DFT results

| compound | space group | case | method | remark | result |
|---|---|---|---|---|---|
| orthorhombic SrAgZnAl<sub>2</sub> | Imm2, orthorhombic | - | r2SCAN meta-GGA | - | density of states N(E) averaged over approximately E<sub>F</sub> ± 0.2 eV 0.470 states/eV per atom; isotropically averaged Drude plasma energy 5.639 eV; product of resistivity and electron mean free path, averaged over directions 12.46 10⁻¹⁶ Ω m² |
| α-quartz silica | P3<sub>2</sub>21, trigonal | oxygen-site vacancy adjacent to carbon on the silicon site (V<sub>O</sub>–C<sub>Si</sub>) | r2SCAN meta-GGA | C_Si–v_O(0) may not be converged; C_Si–v_O(0) has rearranged away from the named sites | metastable E(+1/0) - E<sub>VBM</sub> 2.49 eV |
| film of hexagonal La(0001) on orthorhombic BeSiN<sub>2</sub>(100) | - | - | r2SCAN+rVV10 | this method failed a lab check: work of separation | work of separation (WoS) 2.68 J/m² |
| monoclinic Mg<sub>5</sub>CrSe<sub>6</sub> | C2/m, monoclinic | - | r2SCAN meta-GGA | - | mean Mg Bader volume 6.1 Å^3; mean Cr Bader volume 12.5 Å^3; mean Se Bader volume 33.5 Å^3 |